Simulation summary

When AgC₅O₃NH₄S in C2 is calculated with r²SCAN+rVV10, the mean electron effective mass is 4.50 electron masses.
When CaMnSe₂O₈ in C2/m is calculated with r²SCAN0, the net magnetic moment is 0.42 μB per atom.
When Y4Mg3Pt2 in P2/m is calculated with r2SCAN meta-GGA, the plasma frequency is 2.97 eV, the rms Fermi velocity is 3.56 ×10⁵ m/s, the resistivity times mean free path is 21.1 ×10⁻¹⁶ Ω m², the lowest plasma frequency is 2.38 eV, the highest plasma frequency is 3.39 eV and the resistivity times mean free path along best axis is 17.3 ×10⁻¹⁶ Ω m².
We ran r²SCAN + SOC on holes in MgZn2-type HfAl₂ (remark: The undoped crystal's own electrons and holes change the coefficient by 10 μV/K or more up to 10²¹ per cm³ at 300 K, up to 10²¹ at 600 K and up to 10²¹ at 900 K, and the second set's often at heavier doping and lower temperature too. Those values, of which some even have their sign reversed, hang on the overlap, and on giving electrons and holes the same relaxation time. HSE06 gives these bands no gap) and found that its Seebeck coefficient at 600 K (doping 1e+18 per cm³) is -5 μV/K, its Seebeck coefficient at 600 K (doping 1e+20 per cm³) is -1 μV/K and its Seebeck coefficient at 600 K (doping 1e+21 per cm³) is 33 μV/K.
When Y₃In₃HfSe₈ in R3̄m is calculated with r²SCAN + SOC (remark: The undoped crystal's own electrons and holes change the coefficient by 10 μV/K or more up to 10¹⁸ per cm³ at 600 K and up to 10¹⁹ at 900 K, and the second set's often at heavier doping and lower temperature too. Those values hang on the gap, and on giving electrons and holes the same relaxation time. r2SCAN usually makes a gap too narrow. HSE06 gives these bands a gap of 0.60 eV), the undoped Seebeck coefficient (300 K) is 230 μV/K, the undoped Seebeck coefficient (600 K) is 135 μV/K and the undoped Seebeck coefficient (900 K) is 108 μV/K.
When LaNi2Zn4 in P42/mnm is calculated with r2SCAN meta-GGA, the quadrupole coupling size (Ni) is 26.4 MHz, the highest NQR line (Ni) is 13.2 MHz, the field gradient Vzz (Zn) is 4.69 ×10²¹ V/m², the field gradient's asymmetry (Zn) is 0.19, the quadrupole coupling size (Zn) is 13.8 MHz and the highest NQR line (Zn) is 4.12 MHz.
When Ac₂NpPuN₆ in P2₁/c is calculated with r²SCAN shifted to the HSE06 gap, the computed onset above band gap is 0.09 eV, the onset of direct absorption at 10 per μm is 2.63 eV, the direct absorption at 589 nm is 4.3 per μm and the efficiency of an ideal solar cell 0.5 μm thick by direct absorption is 21.2 %.
We ran revTPSS on Li₄OBr₂ in I4/mmm ((110) in-plane biaxial strain of +2%, no out-of-plane cell relaxation) and found that its hole mass (harmonic mean over directions) is 1.880 m_e.
We ran r2SCAN meta-GGA on Ni₃PdPt₁₂ in P4/mmm and found that its formation energy is -0.07 eV per atom.
We ran HSEsol on Hf₃Ti₇O₂₀ in P2/c and found that its computed band gap is 4.38 eV.
We ran SevenNet-0 (machine-learned potential) on Cu2AlBS4 in I-4 (+1.6% biaxial strain in the (001) plane) (remark: without LO-TO splitting) and found that its highest zone-center phonon frequency is 548 cm⁻¹.
When GeI₃ in R3̄ (at 8 gigapascals) is calculated with r²SCAN+D3(BJ), the volume is 30.6 Å³ per atom.
When Cu₃NiCr₈S₁₆ in R3m is calculated with r2SCAN meta-GGA, the net magnetic moment is 0.69 μB per atom.
We ran r²SCAN+rVV10 with HSE06 band edges on an oxygen monovacancy (VO) in orthorhombic plumbous oxide (optimal growth conditions for forming the defect) (remark: further charges may be stable) and found that its formation energy with Fermi level at valence band top (charge -4) is 13.18 eV.
When KNa₂CrO₄ in I222 is calculated with HSE06 hybrid DFT, the computed band gap is 2.33 eV.
We ran r²SCAN+U on K2CrH2F8 in P21/c and found that its electrons per atom (filled shells, F 2p) is 5.6 and its band centre from the valence band top (filled shells, F 2p) is -2.90 eV.